Simulation summary

Q: What does r2SCAN+rVV10 give for the (100) surface of Sr2ZnSbN (P21/m) (ending in N over 2 Sr, from the bulk band edges)?
A: The surface electron affinity is 1.55 eV.

Q: What does r²SCAN give for rhombohedral Al4C3(0001) (terminated by Al over C, from the bulk band edges)?
A: The surface electron affinity is 2.44 eV.

Q: What does HSE06 give for V4MgO10(01-1) (P-1) (terminated by VO over O, from the bulk band edges)?
A: The surface electron affinity is 5.17 eV.

Task: estimate the r2SCAN+rVV10 result for Bi2Sr4O(101) (I4/mmm) (terminated by Sr over Bi, from the bulk band edges).
Answer: surface electron affinity 1.64 eV

Q: What does HSE06 give for PtBa2O3(001) (Immm) (terminated by O over Ba, from the bulk band edges)?
A: The surface electron affinity is 0.92 eV.

Task: estimate the r²SCAN result for CuGd2RbS4(130) (Cmcm) (terminated by half a plane of Cu over Rb, from the bulk band edges).
Answer: surface electron affinity 2.98 eV

Task: estimate the HSE06 result for FeBa12Si3S20(010) (Pm) (terminated by 2 Ba over 2 S, from the bulk band edges).
Answer: surface electron affinity 2.76 eV

Task: estimate the vdW-DF3-opt2 result for InScY2N4(100) (Pmm2) (film 11.9 angstroms in thickness).
Answer: surface electron affinity 2.74 eV

Task: estimate the r2SCAN+rVV10 result for tetragonal InAgSe2(101) (terminated by Ag over Se and Ag, from the bulk band edges).
Answer: surface electron affinity 5.16 eV

Task: estimate the HSE06 result for Sn2TeSe6(40-1) (C2/m) (terminated by Se over Te, from the bulk band edges).
Answer: surface electron affinity 5.07 eV

Q: What does HSE06 give for thortveitite-type In2Ge2O7(111) (terminated by O over InO, from the bulk band edges)?
A: The surface electron affinity is 4.69 eV.

Q: What does HSE06 give for WMnSr2O6(001) (P21/c) (terminated by O over 2 Sr, from the bulk band edges)?
A: The surface electron affinity is 0.69 eV.

Q: What does HSE06 give for Nb4AlTe4Se4(100) (F-43m) (terminated by Te2Se2 over Nb, from the bulk band edges)?
A: The surface electron affinity is 4.51 eV.

Q: What does LDA give for the (10-10) surface of Pb3CdS2Se2 (R-3m) (6.0 Å film)?
A: The surface electron affinity is 4.67 eV.

Q: What does HSE06 give for NbP2S8(101) (P-4n2) (terminated by half a plane of S over P, from the bulk band edges)?
A: The surface electron affinity is 3.73 eV.

Task: estimate the r²SCAN result for Ag5SiO4(010) (Pnnm) (terminated by O over 2 O, from the bulk band edges).
Answer: surface electron affinity 5.04 eV

Q: What does r²SCAN give for scheelite-type MoSrO4(101) (I41/a) (terminated by Sr over O, from the bulk band edges)?
A: The surface electron affinity is 1.87 eV.

Q: What does HSE06 give for CrH16C8O2Br2(010) (P-1) (terminated by half a plane of H over half a plane of H and HC, from the bulk band edges)?
A: The surface electron affinity is 1.00 eV.

Q: What does HSE06 give for CrMgO4(010) (C2/m) (terminated by 2 O (out of 6 O) over Mg, Cr, 4 O (out of 6 O) and Mg2Cr2O4, from the bulk band edges)?
A: The surface electron affinity is 4.46 eV.

Q: What does HSE12s give for Ga2BN3(100) (Imm2) (film 7.4 angstroms in thickness)?
A: The surface electron affinity is 3.09 eV.

Q: What does r²SCAN give for TiMg2Y3S8(10-11) (R-3m) (terminated by half a plane of Y over Mg, from the bulk band edges)?
A: The surface electron affinity is 3.50 eV.

Q: What does r2SCAN+rVV10 give for ScYSrTe4(100) (P2/m) (terminated by half a plane of Sc over Te, from the bulk band edges)?
A: The surface electron affinity is 3.47 eV.

Q: What does HSE06 give for the (001) surface of LiBa2Cu3O6 (Fmmm) (ending in 2 O over Li, from the bulk band edges) (remark: The ionisation energy lies outside the usual range, so it may be wrong)?
A: The surface electron affinity is 4.23 eV.

Q: What does HSE06 give for Be2Si2As3P(110) (C2) (terminated by half a plane of As over Be, As and Si, from the bulk band edges)?
A: The surface electron affinity is 3.45 eV.